When hafnium tungsten oxide (Hf3WO8) [Immm, #71] is calculated with HSE12, the unit cell volume is 294.0 Å³, the number of formula units Z is 2 and the volume per atom is 12.25 Å³. When zinc cadmium mercury telluride (ZnCd3Hg4Te8) [Cm, #8] is calculated with Stillinger-Weber (force field), the conventional cell volume is 1059 Å³ and the number of formula units Z is 2. We ran DFT-r2SCAN on calcium copper zinc germanide (Ca2Cu2ZnGe3) [Amm2, #38] and found that its cell volume V (16 atoms) is 302.6 Å³. We ran DFT-r2SCAN on Na3B7O12 [P-1, #2] and found that its unit-cell volume (44 atoms) is 466.4 Å³. When strontium silver arsenide (SrAg6As2) [P4/mmm, #123] is calculated with DFT-r2SCAN, the cell volume V (Z = 1) is 180.6 Å³ and the volume per atom is 20.07 Å³. When Zn2SSe [P3m1] is calculated with PET-OMAD-S (machine-learned potential), the unit cell volume is 83.06 Å³, the number of formula units Z is 1 and the volume per atom is 20.76 Å³. When silver bromide (AgBr7) [P-1, #2] is calculated with r2SCAN+rVV10, the conventional cell volume (Z = 2) is 491.7 Å³ and the volume per atom is 30.73 Å³. We ran PET-OMat-S (machine-learned potential) on barium strontium germanide (Ba2SrGe6) [Immm, #71] and found that its volume of the conventional unit cell (Z = 2) is 559.9 Å³ and its volume per atom is 31.11 Å³. We ran DFT-r2SCAN on sodium aluminum oxide (NaAlO2) [P4_12_12, #92] and found that its unit-cell volume is 198.7 Å³, its number of formula units Z is 4 and its volume per atom is 12.42 Å³. When W3NbGe2Si6 [C2/m] is calculated with DFT-PBE, the unit-cell volume is 345.0 Å³ and the number of formula units Z is 2. When Fe3Ni2 [Pmna] is calculated with PET-OMat-S (machine-learned potential), the volume of the unit cell is 114.1 Å³ and the number of formula units Z is 2. When hafnium aluminum silicide (Hf2AlSi3) [Amm2, #38] is calculated with DFT-r2SCAN, the cell volume V (Z = 2) is 198.0 Å³ and the volume per atom is 16.50 Å³. We ran EAM (force field) on Ti4AuAg intermetallic [P4/mmm, #123] (remark: doubtful: it relaxed to a cell whose proportions differ from the given one's by over 8%) and found that its conventional cell volume (6 atoms) is 107.7 Å³. We ran DFT-HSE06 on Nb2CSb MAX phase [P6_3/mmc, #194] and found that its conventional cell volume (Z = 2) is 125.3 Å³. When VTi3O8 [C222] is calculated with SevenNet-0 (machine-learned potential), the unit cell volume is 280.3 Å³ and the number of atoms in the cell is 24. We ran TM on nickel silicide (NiSi) [Pmmn, #59] and found that its cell volume V is 44.64 Å³, its number of formula units Z is 2 and its volume per atom is 11.16 Å³. When Ga3As2Sb [Imm2] is calculated with DFT-PBEsol, the unit cell volume (12 atoms) is 297.3 Å³. When Cd2Sn2TeI6 [P-3m1, #164] is calculated with r2SCAN+rVV10, the unit cell volume (Z = 1) is 401.2 Å³ and the volume per atom is 36.47 Å³. We ran DFT-r2SCAN on PdNiGeSi [Pmc2_1, #26] and found that its cell volume V is 112.0 Å³ and its number of atoms in the cell is 8. We ran PET-OMat-S (machine-learned potential) on Ag2CdSiSeTe3 [Cm, #8] and found that its unit-cell volume is 493.3 Å³ and its number of atoms in the cell is 16. When ZnSn2O5 [Cmcm] is calculated with r2SCANh, the cell volume (32 atoms) is 413.8 Å³. We ran rVV10 on CdGe2As2 [R-3m, #166] and found that its volume of the conventional unit cell (hexagonal axes) is 340.2 Å³ and its number of formula units Z is 3. We ran DFT-PBEsol on scandium zirconium niobium carbide (ScZr8Nb7C16) [P-1, #2] and found that its volume of the conventional unit cell is 379.2 Å³ and its number of atoms in the cell is 32. When orthorhombic perovskite YbVO3 is calculated with DFT-r2SCAN, the cell volume is 217.2 Å³, the number of atoms in the cell is 20 and the volume per atom is 10.86 Å³. We ran r2SCAN+SOC on cesium strontium iridium hydride (CsSrIrH6) [F-43m, #216] and found that its unit cell volume (Z = 4) is 547.9 Å³. When Zr2N2O [I4/mmm, #139] is calculated with DFT-PBE, the volume of the conventional unit cell (Z = 2) is 179.8 Å³ and the volume per atom is 17.98 Å³. We ran DFT-PBE on LiScF4 [R-3m] and found that its cell volume (hexagonal axes) is 206.8 Å³ and its number of atoms in the cell is 18. We ran PET-OMAD-S (machine-learned potential) on IrRhZnGa intermetallic [F-43m, #216] and found that its volume of the conventional unit cell is 213.5 Å³, its number of atoms in the cell is 16 and its volume per atom is 13.34 Å³. When MgThN2 [Pnma] is calculated with DFT-r2SCAN, the volume of the unit cell is 222.2 Å³, the number of atoms in the cell is 16 and the volume per atom is 13.89 Å³. We ran r2SCAN+rVV10 on Ba6PdSb2N [P2_1/c, #14] and found that its unit cell volume is 742.6 Å³ and its number of atoms in the cell is 20. We ran PET-MAD-S 1.6 (machine-learned potential) on GeC [R3m, #160] and found that its unit cell volume (hexagonal axes) is 572.1 Å³ and its number of atoms in the cell is 48. When silver sodium aluminum telluride (AgNaAl2Te4) [I-4, #82] is calculated with DFT-r2SCAN, the volume of the unit cell is 518.0 Å³, the number of atoms in the cell is 16 and the volume per atom is 32.38 Å³.